DFT results

Task: estimate the r²SCAN+U result for Mg₇MnV₆O₁₄ in R-3.
Answer: net moment 0.00 μB per atom

Task: estimate the r²SCAN result for Zr₄ZnAl in I422.
Answer: plasma frequency 2.81 eV, rms Fermi velocity 3.10 ×10⁵ m/s, resistivity times mean free path 21.1 ×10⁻¹⁶ Ω m², lowest plasma frequency 2.27 eV, highest plasma frequency 3.65 eV and resistivity times mean free path along best axis 12.7 ×10⁻¹⁶ Ω m²

Q: What does r²SCAN+rVV10 give for YTe5 in Cmcm?
A: The colour CIELAB (L*) is 75, the colour CIELAB (a*) is 0.00, the colour CIELAB (b*) is 14 and the colour CIELAB (C*) is 14.

Q: What does r²SCAN give for CrRh₂Ir in P4/mmm?
A: The bulk modulus is 255 GPa.

Task: estimate the HSE06 + spin-orbit coupling result for holes in the valence band of Ba₂ZnBi₂ in Ibam.
Answer: Seebeck coefficient at 600 K (doping 1e+18 per cm³) 27 μV/K, Seebeck coefficient at 600 K (doping 1e+19 per cm³) 34 μV/K, Seebeck coefficient at 600 K (doping 1e+20 per cm³) 76 μV/K and Seebeck coefficient at 600 K (doping 1e+21 per cm³) 35 μV/K

Task: estimate the PET-OMat-S (machine-learned potential) result for CaCoPdGe₂ in I-4m2.
Answer: bulk modulus 83 GPa

Task: estimate the r²SCAN result for Sc8As3PS3 in R-3m.
Answer: field gradient Vzz (As) 1.59 ×10²¹ V/m², field gradient's asymmetry (As) 0.72, quadrupole coupling size (As) 12.0 MHz, highest NQR line (As) 6.48 MHz, field gradient Vzz (P) -0.24 ×10²¹ V/m² and field gradient's asymmetry (P) 0.00

Task: estimate the r²SCAN+U result for alpha-MnTe₂O₅.
Answer: mean phonon frequency (Mn) 174 cm-1, mean phonon frequency (Te) 177 cm-1 and mean phonon frequency (O) 416 cm-1